Computed values

According to WC, Al₄AuPt₅Ca₂ (Cmmm) (uniaxial ε_[001] = +1.5%, ε⊥ = 0) has a uniaxial stress (tension positive) of 3.966 GPa.